First-principles data

Lu3Au3Bi2Sb2 in I213, temperature: 600, bands: hse06, carriers: holes, doping: 19 by AMSET without the carriers' screening of phonons (r²SCAN's bands fitted to HSE06's, with spin-orbit coupling) => Seebeck coefficient with 10¹⁹ holes per cm³ at 600 K by AMSET 404 μV/K, peak power factor with holes at 600 K by AMSET 47.2 μW/(cm K²), peak power factor with holes at 600 K by AMSET along the best axis 47.2 μW/(cm K²), ratio of the best axis's peak power factor with holes at 600 K by AMSET to the worst axis's at that doping 1.0, peak figure of merit with holes at 600 K for an assumed lattice 1.08
δ-germanium disulphide, O atom occupying a S lattice site, Wyckoff site 32g, x = 0.03, y = 0.01, z = 0.88 by r²SCAN+rVV10 with HSE06 band edges (remark: further charges may be stable) => unpaired electrons (charge +1) 1, unpaired electrons (charge 0) 0.00
Zr3PdN in Cmcm by r2SCAN => nearest neighbours (Zr–N) 2.27 Å, nearest neighbours (Zr–Pd) 2.79 Å
In0.1875Ga0.8125As0.6875Sb0.3125/In0.625Al0.375As on InP(001) by HSE06+SOC => electron barrier from the first layer into the second 0.136 eV, hole barrier from the first layer into the second 0.444 eV, calculated first layer's gap 0.569 eV, calculated second layer's gap 1.15 eV
silver aluminum telluride (103) covered by CuRhO$_{2}$(10-11), coincidence cell 2 by r²SCAN+rVV10 with HSE06 band edges => valence offset (film less substrate) -0.471 eV, conduction offset (film less substrate) -0.142 eV
Fr2MoAgCl6 in Fm-3m by r2SCAN (remark: without LO-TO splitting) => highest zone-center phonon 297 cm⁻¹
FeCo7Ni4 in P-1 by r²SCAN+SOC => magnetic anisotropy constant 0.77 MJ/m³, magnetic anisotropy energy 0.053 meV per magnetic atom, magnetic anisotropy field 1.1 T, magnetic hardness parameter 0.58, bound on the energy product 572 kJ/m³, spin magnetisation 1.70 T
ordered ZnSnSb$_{1.5}$As$_{0.5}$(20-1) in C2 by r²SCAN+rVV10 => surface energy 0.72 J/m²